rock-salt CaSe in Fm-3m was studied in OFR2, where its C33 equals 124 GPa, its C44 equals 29.1 GPa and its C66 equals 29.1 GPa.

Within DFT-PBEsol, Ga2 Ir2 Sc1 Sr1 in P-3m1 is found to have a C33 of 106.0 GPa, a C44 of 38.62 GPa, a Hill-averaged Poisson ratio of 0.289, a longitudinal acoustic velocity (polycrystalline average) of 3.963 km s⁻¹, an isotropic aggregate VS of 2.157 km s⁻¹ and a θD from the mean sound velocity of 264.7 K.

When GaAs (F-43m) is measured, the C44 is 59.6 GPa (cubic, 298 K). Within HSE06+D3, gallium arsenide is found to have a C33 of 125 GPa, a C44 of 64.2 GPa and a C66 of 64.2 GPa.

Ba1 Ga2 Rh3 in P6/mmm was studied in DFT-PBEsol, where its C33 equals 222.6 GPa, its C44 equals 71.22 GPa, its polarization-averaged intraband plasma energy equals 5.170 eV, its ωp (basal plane) equals 3.577 eV, its intraband plasma energy for polarisation parallel to the c axis equals 7.389 eV and its direction-averaged ρλ equals 12.86 10⁻¹⁶ Ω m².